DFT results

[r2SCAN meta-GGA] tetragonal Ca3Ti2O7 (space group I4/mmm): electron density-of-states effective mass = 1.5 mₑ, N_c at 300 K = 4.4e+19 per cm³, spacing of the two lowest CBs = 0.07 eV, hole eff. mass = 1.6 mₑ, valence-band density-of-states effective mass = 2.8 mₑ, valence-band effective DOS at 300 K = 1.1e+20 per cm³
[r2SCAN meta-GGA] cubic Ti2Rh6B (space group Fm-3m): shear modulus μ = 122 GPa, Young's modulus (Y) = 314 GPa
[TM] tetragonal ZrPd4Zn5 (space group P4/mmm), neutral palladium vacancy (VPd) (next to 5 Pd, 8 Zn and 1 Zr), supercell size: 40 atoms: density of states within about 0.4 eV of the Fermi energy = 0.454 states/eV per atom
[r²SCAN with HSE06 band edges] ZnTe(001) with a Li overlayer (remark: this method failed a lab check: a barrier's change between two contacts on one III–V crystal; this method failed a lab check: a barrier's change between two nitrides or other such compounds on Si or Ge): n-type barrier height = -0.05 eV, p-type barrier height = 2.01 eV
[HSE03] Mg3PCl3 (space group Pm): theoretical energy gap = 2.6 eV
[HSE06 hybrid DFT] monoclinic Zr5NbB5 (space group C2/m): theoretical energy gap = 0.0 eV
[r2SCAN meta-GGA] tetragonal SrMg2PtSn (space group I4mm): orbital-resolved DOS at E_F for Sr 4d (eV⁻¹ per Sr atom) = 0.63, orbital-resolved DOS at E_F for Pt 5d (eV⁻¹ per Pt atom) = 0.23, orbital-resolved DOS at E_F for Sn 5s (eV⁻¹ per Sn atom) = 0.034, orbital-resolved DOS at E_F for Sn 5p (eV⁻¹ per Sn atom) = 0.98
[r2SCAN meta-GGA] rhombohedral Mg2Zn3S4Te (space group R3m): lowest Γ-point phonon frequency excluding acoustic modes (imaginary reported as negative) = 30.37 cm⁻¹
[N12] tetragonal TaW7 (space group P4/mmm), +1% biaxial strain parallel to (100): volume per atom = 16 Å³ per atom
[r²SCAN + SOC] orthorhombic WO3 (space group Pbcm): ratio of electrical conductivity to relaxation time at 900 K without doping = 0.00026 ×10¹⁸ per Ω m s
[r²SCAN+rVV10] orthorhombic CsHgSbTe3 (space group Cmc2_1): cesium electric field gradient (V_zz) = 4.12 ×10²¹ V/m², electric field gradient asymmetry η at the cesium nucleus = 0.04, magnitude of e²qQ/h at the Cs site = 0.342 MHz, highest Cs NQR frequency = 0.073 MHz, antimony electric field gradient (V_zz) = -2.74 ×10²¹ V/m², electric field gradient asymmetry η at the antimony nucleus = 0.31
[HSE06 hybrid DFT] trigonal CsMnFeCl6 (space group P-31c) (remark: not the ground state): max. atomic spin moment m_s = 4.613 μB